Q: What does PBE give for Ru2HfGe [Fm-3m]?
A: The M_tot per f.u. is 0.00 μ_B.

Q: What does HSE06 give for Zn2Mn2Nb2O9 [P-3c1]?
A: The total magnetic moment is 0.00 μB/formula unit.

Task: estimate the r2SCAN result for L21 Ru2FeSi.
Answer: magnetic moment per formula unit 4.1 μB

Q: What does r2SCAN give for Mn3Al2Sn5Si4 [P4/mmm]?
A: The magnetic moment per formula unit is 0.00 μB.

Task: estimate the r2SCAN+U result for Ba24NiV7O40 [I-4m2, No. 119].
Answer: total magnetic moment 9.00 μB per formula unit

Q: What does r2SCAN give for Sc4Zr3Ta4C8 [C2/m, No. 12]?
A: The net moment per formula unit is 0.00 μB.

Task: estimate the PBE+U result for Sr3LaMn2O8 [Amm2, No. 38].
Answer: magnetic moment 7.0 μB/formula unit

Q: What does r2SCAN+U+rVV10 give for VCl3 [P63/mcm, No. 193]?
A: The total magnetic moment is 0.00 μB per formula unit.

Task: estimate the PBE result for Lu2Ni3Ge5 [Ibam, No. 72].
Answer: net moment 0.00 μB/formula unit

Task: estimate the r2SCAN result for YMoN3 [C2/c, No. 15].
Answer: net magnetic moment 0.00 μB/formula unit

Task: estimate the r2SCAN+rVV10 result for Fe2C [I4/mcm, No. 140] (remark: another spin order may be lower).
Answer: magnetic moment 4.35 μB per formula unit

Q: What does r2SCAN give for CuU2AsN2 [P63/mmc, No. 194] (remark: the magnetic order is undecided)?
A: The magnetic moment is 4.11 μB per formula unit.

Task: estimate the AM05 result for FePS3 [C2/m, No. 12] (remark: it relaxed far from the starting structure).
Answer: magnetic moment 3.78 μB/formula unit

Q: What does PBEsol+SOC give for U2SbN2 [P-3m1, No. 164] (remark: another spin order may be lower)?
A: The net magnetic moment is 2.24 μB per formula unit.

Q: What does HSE12s give for hexagonal CsVCl3 [P63/mmc, No. 194] (remark: other calculations of this phase find no net moment)?
A: The total magnetic moment is 3.0 μB per formula unit.

Task: estimate the r2SCAN+U result for CeBr3 [P63/m, No. 176] (remark: the magnetic order is undecided).
Answer: total spin moment per formula unit 1.0 μB